First-principles data

K2LaBiSe4 [No. 10] by GGA-PBEsol => formation energy -1.29 eV per atom
FeIn2TiO6 [No. 1] by r²SCAN+U => bulk modulus 169 GPa
RbNbB2O6 [No. 31] by r²SCAN (remark: signs depend on the cell's orientation) => second-harmonic coefficient (d31) -1.06 pm/V, second-harmonic coefficient (d33) 0.90 pm/V, second-harmonic coefficient (d32) -0.07 pm/V
germanium(IV) sulfide [No. 14], at the lattice parameters of SiS2 by HSE06+D3(BJ) => lowest optical phonon at the zone centre (negative if imaginary) 64.88 cm⁻¹
CdPb2S3 [Immm], +1.6% biaxial strain in the (001) plane, other dimensions held by HSE => theoretical smallest direct gap 1.792 eV
TaNb6C3N4 [No. 8], F substituting for N (F_N) (site 4 of 4), sublattice concentration 1/12 by SevenNet-0 (machine-learned potential) => substitution energy -0.89 eV
Ni2Pt3Zn [No. 123], (103) facet, top layer Ni2Pt3Zn, then Ni2Pt3Zn by r²SCAN => moment within spheres of topmost atoms (Ni) 1.12 μB, moment within spheres of topmost atoms (Pt) 0.24 μB
glassy Zr0.39Cu0.33Ti0.28 by r²SCAN (remark: a learned potential made the glass; some cells are partly ordered) => density 6.57 g/cm³